Calculations on La5In2Bi2 [Cmce] with r²SCAN+rVV10 yield a La 5d partial density of states at the Fermi level per eV per La atom of 1.03, a La 4f partial density of states at the Fermi level per eV per La atom of 0.063, an In 5s partial density of states at the Fermi level per eV per In atom of 0.011, an In 5p partial density of states at the Fermi level per eV per In atom of 0.25, a Bi 6s partial density of states at the Fermi level per eV per Bi atom of 0.007 and a Bi 6p partial density of states at the Fermi level per eV per Bi atom of 0.047.

With BEEF-vdW, we obtain for trigonal BaCdO2 [#152] a Voigt–Reuss–Hill shear modulus of 17.42 GPa, a polycrystalline Young's modulus (Hill) of 47.90 GPa, a single-crystal elastic constant C11 of 93.99 GPa, a single-crystal elastic constant C12 of 61.48 GPa and a single-crystal elastic constant C13 of 45.07 GPa.

With r²SCAN+rVV10, we obtain for trigonal Ta2C(10-10)/orthorhombic LaYO3(110) a shortest distance across the interface of 1.97 Å and an interface dipole Δ of 2.82 eV.

With r²SCAN+U, we obtain for orthorhombic FeUO4 [#29] a vib. free energy (50 K) of 57 meV atom⁻¹, a vib. free energy (100 K) of 55 meV atom⁻¹, a vib. free energy (200 K) of 44 meV atom⁻¹, a vib. free energy (298 K) of 26 meV atom⁻¹, a vib. free energy (600 K) of -70 meV atom⁻¹ and a vib. free energy (1000 K) of -254 meV atom⁻¹.

Calculations on trigonal CaMg2As2 [#164] (temperature: 300, grain: 20, mass of: Ca, mass: 87.6) with Boltzmann equation in r²SCAN, with Ca's mass set to 87.6 yield a directionally averaged κL at room temperature from the r2SCAN phonon BTE with one element's mass altered of 6.00 W/(m·K), a r2SCAN Boltzmann-transport lattice thermal conductivity κl along the best-conducting direction at room temperature after mass substitution on one element of 6.03 W/(m·K), a r2SCAN BTE phonon thermal conductivity κph in the direction of poorest heat conduction at room temperature, with one element assigned a different mass of 5.93 W/(m·K), a κL,max/κL,min at room temperature (r²SCAN, BTE, mass of one element modified) of 1.02, a direction-averaged κL at room temperature without isotope scattering (r2SCAN phonon BTE, modified atomic mass for one element) of 6.16 W/(m·K) and a r²SCAN BTE mode-averaged phonon linewidth normalized by frequency at room temperature with mass substitution on one element of 1.01 %.

With r2SCAN, we obtain for the (110) face of maslovite (BiPtTe) a work function Φ of 4.8 eV.

Calculations on rhombohedral KAtF2 [#166] with r²SCAN shifted to the HSE06 gap yield a zero-frequency electronic refractive index of 1.65, an ε∞ of 2.72, an optical constant n at 589 nm of 1.68, an optical anisotropy Δn in the long-wavelength limit of 0.163, a Δn at 589 nm of 0.173 and a direct absorption onset at α = 1 μm⁻¹ of 4.95 eV.

With r2SCAN, we obtain for tetragonal Ag2MgSiS4 [#82] a highest longitudinal-optic (LO) polar mode frequency of 534 cm-1.

Calculations on free holes in anatase HfO2 [#141] with HSE06 + SOC yield a largest ratio of power factor to scattering time at room temperature of 35 ×10¹⁰ W/(m K² s), a largest ratio of power factor to scattering time at 600 K of 68 ×10¹⁰ W/(m K² s) and a largest ratio of power factor to scattering time at 900 K of 77 ×10¹⁰ W/(m K² s).

Calculations on the (103) face of tetragonal BaPd2Sb2 [#139] (top layer Pd, then Sb) with r²SCAN+rVV10 yield a displacement of surface palladium atoms away from the middle of the slab of -0.61 Å.

With r2SCAN, we obtain for hexagonal WCo [#194] an interband ε2 at 3 eV of 25 and an interband ε2 at 5 eV of 13.

With r2SCAN, we obtain for LuTaN2O [Ima2] a bulk modulus B0 of 229 GPa.

Calculations on orthorhombic Ag3Cl3F [#63] with HSE06 yield a magnitude of the largest Ag magnetic moment within atomic spheres of 0.13 μB.

With r²SCAN+rVV10, we obtain for the (331) surface of Cs2SnI6 [Fm-3m] (ending in 2 I (out of CsI3) over CsI (out of CsI3) and Sn) a specific surface energy of 0.2 J/m².

With r2SCAN, we obtain for Rh4SnAs3 [Imm2] a N(EF) of 0.36 per eV per atom.

With r2SCAN, we obtain for tetragonal Rb3AuH6 [#139] a valence-band hole effective mass within the ab plane of 1.1 m_0 and a c-axis hole effective mass of 0.91 m_0.

With r2SCAN, we obtain for monoclinic Sr3Pd4In2 [#12] a N(EF) of 0.48 per eV per atom.

With r2SCAN, we obtain for TaPd9Sn2 [P4/mmm] a Bader volume averaged over Ta sites of 12.8 Å^3, a Bader volume averaged over Pd sites of 16.1 Å^3 and a Bader volume averaged over Sn sites of 15.8 Å^3.

Calculations on triclinic C8H14N4O [#2] with r²SCAN+rVV10 yield a bulk modulus B0 of 12 GPa.

With r²SCAN+U, we obtain for rhombohedral CaNiPd3O8 [#166] (at a temperature of 600 K) a phonon frequency below which 50% of the heat is carried for a grain size of 100 nm of 97 cm-1 and a phonon frequency below which 90% of the heat is carried for a grain size of 100 nm of 296 cm-1.

Calculations on monoclinic Zr(SeO3)2 [#14] with r²SCAN+rVV10 yield a ρ of 4.13 g/cm³, a signed distance to the hull of all other phases (positive above) of -50 meV atom⁻¹ and an E_coh of 4.98 eV per atom. In the lab, Zr(SeO3)2 (phase not stated) shows a density of 4.3 g/cm³.

With r²SCAN+U, we obtain for hexagonal SrFeSi2O6 [#193] a theoretical energy band gap of 3.2 eV.

Calculations on tetragonal ordered Ag3In0.8Al0.2 [#123] with r2SCAN yield a mean net atomic charge of Ag from Bader analysis of -0.18 e, a mean net atomic charge of In from Bader analysis of 0.44 e and a mean net atomic charge of Al from Bader analysis of 1.00 e.

Calculations on tetragonal Mg2Ir3PdSn4 [#115] with r2SCAN yield a Pd 4d PDOS per atom integrated over occupied states of 9.3, a Pd 4d-band center vs. EF (occupied states) of -3.59 eV, an Ir 5d PDOS per atom integrated over occupied states of 8.3, an Ir 5d-band center vs. EF (occupied states) of -2.85 eV, a Sn 5s PDOS per atom integrated over occupied states of 1.4 and a Sn 5s-band center vs. EF (occupied states) of -8.34 eV.

With SevenNet-l3i5 (machine-learned potential), we obtain for trigonal Pb5CdS6 [#164] a bulk modulus B0 of 56 GPa.

Calculations on a Zr_W center in D019 WIr3 (1 in every 6 substituted) with N12 (remark: doubtful: it includes the strain energy of another functional's geometry) yield an energy of substitution of -1.8 eV.

With r2SCAN, we obtain for orthorhombic Y6CoS4 [#63] a paramagnetic Curie–Weiss temperature of 382 K.

Calculations on double perovskite Ba2CaWO6 [#225] with r2SCAN yield a mean net atomic charge of Ba from Bader analysis of 1.61 e, a mean net atomic charge of Ca from Bader analysis of 1.57 e, a mean net atomic charge of W from Bader analysis of 3.14 e and a mean net atomic charge of O from Bader analysis of -1.32 e.

Calculations on a P_i center in GaP with HSE06 (remark: further charges may be stable) yield an ε(+/3+) − Ev of 0.14 eV, an Ec − ε(+/3+) of 2.13 eV, an ε(0/+) − Ev of 0.75 eV, an Ec − ε(0/+) of 1.51 eV, an ε(−/0) − Ev of 1.40 eV and an Ec − ε(−/0) of 0.86 eV.

Calculations on Mg3ZnIn [C2/m] with r2SCAN yield a shear modulus of 17.9 GPa, a Young's modulus (Y) of 47.7 GPa, a Poisson ratio (ν) of 0.33, a ρ of 4.06 g/cm³, a K of 47.6 GPa and a universal anisotropy index (5G_V/GR + KV/KR − 6) of 1.0.

With r²SCAN + SOC, we obtain for free holes in monoclinic LaAl3O6 [#15] a Seebeck coefficient α for a doping density of 1e+18/cm³ at 900 K of 789 μV/K, a Seebeck coefficient α for a doping density of 1e+19/cm³ at 900 K of 591 μV/K, a Seebeck coefficient α for a doping density of 1e+20/cm³ at 900 K of 393 μV/K and a Seebeck coefficient α for a doping density of 1e+21/cm³ at 900 K of 199 μV/K.

With r2SCAN, we obtain for rhombohedral Mg4ZrN3 [#166] a volume per atom of 14 Å^3/atom.